Calculated properties

Within r²SCAN+rVV10, PtGeSe in Pca21 is found to have a conventional cell volume (12 atoms) of 220.4 Å³.
defect chalcopyrite mercury gallium selenide in I-4 was studied in AM05, where its conventional cell volume equals 363.0 Å³ and its number of atoms in the cell equals 14.
Within optB88-vdW, Pb5C2Ge2Sn in R3m is found to have a conventional cell volume (hexagonal axes) of 837.7 Å³ and a number of atoms in the cell of 30.
Within r²SCAN, Y2MgS3 in I4/mmm is found to have a conventional cell volume (Z = 2) of 242.4 Å³.
Within r²SCAN+U, TiNb4O5 in P4/m is found to have a conventional cell volume of 367.5 Å³ and a number of formula units Z of 3.
Within LDA, rock-salt cadmium sulfide is found to have a conventional cell volume (8 atoms) of 152.5 Å³ and a volume per atom of 19.07 Å³.
Within r²SCAN+rVV10, SrGa2P2 in R-3m is found to have a conventional cell volume (hexagonal axes) of 332.1 Å³, a number of atoms in the cell of 15 and a volume per atom of 22.14 Å³.
FeAgSnSb in Pmn21 was studied in GGA-PBE, where its conventional cell volume (Z = 2) equals 162.5 Å³.
CsGeH3 in R3m was studied in LDA, where its conventional cell volume (hexagonal axes, 15 atoms) equals 254.3 Å³.
Within r²SCAN, Cs2Te3 in Cmc21 is found to have a conventional cell volume (20 atoms) of 939.4 Å³.
Sr6CuRu2O12 in C2/m was studied in r²SCAN+U, where its conventional cell volume equals 580.4 Å³ and its number of formula units Z equals 2.
Li2B in P-3m1 was studied in r²SCAN, where its conventional cell volume equals 87.48 Å³, its number of atoms in the cell equals 6 and its volume per atom equals 14.58 Å³.
Co2Al2Ge in P-3m1 was studied in HSE, where its conventional cell volume equals 65.17 Å³, its number of atoms in the cell equals 5 and its volume per atom equals 13.03 Å³.
InGa2BP4 in R3m was studied in HISS, where its conventional cell volume (hexagonal axes, 24 atoms) equals 457.5 Å³ and its volume per atom equals 19.06 Å³.
orthorhombic polyethylene (CH2) was studied in r²SCAN, where its conventional cell volume equals 92.04 Å³ and its number of formula units Z equals 4.
Within PET-MAD-S 1.6 (machine-learned potential), Pd2CuSn4 in R-3m is found to have a conventional cell volume (hexagonal axes, Z = 3) of 438.7 Å³ and a volume per atom of 20.89 Å³.
Within HSE, Pd3Au in Cmmm is found to have a conventional cell volume (8 atoms) of 124.8 Å³ and a volume per atom of 15.60 Å³.
Within r²SCAN, SnCd4S3Se2 in R3m is found to have a conventional cell volume (hexagonal axes, 30 atoms) of 846.0 Å³.
ScNbO4 (scandium niobate) in C2/m was studied in PET-OMAD-S (machine-learned potential), where its conventional cell volume (24 atoms) equals 326.4 Å³.
Within GGA-PBEsol, CuSbSe2O8 in Pm is found to have a conventional cell volume (Z = 1) of 172.9 Å³ and a volume per atom of 14.41 Å³.
YPtAl in P-62m was studied in WC, where its conventional cell volume (9 atoms) equals 174.5 Å³ and its volume per atom equals 19.39 Å³.
Within PET-OMAD-S (machine-learned potential), HfTi5In2 in Cmmm is found to have a conventional cell volume of 289.9 Å³ and a number of atoms in the cell of 16.
fcc iron was studied in r²SCAN (remark: not the ground state; doubtful), where its conventional cell volume (4 atoms) equals 49.01 Å³.
Within SevenNet-l3i5+D3(BJ) (machine-learned potential), NaBa2Ta3O10 in P4/mmm is found to have a conventional cell volume of 245.8 Å³, a number of formula units Z of 1 and a volume per atom of 15.36 Å³.